formula  space group  functional  shear modulus [GPa]  Young's modulus [GPa]  Poisson ratio  density [g/cm³]  hydrostatic bulk modulus [GPa]  universal anisotropy index
CuMn2Ti3(PO4)6  P1, no. 1  r²SCAN+U  44.8  120  0.34  3.32  126  1.6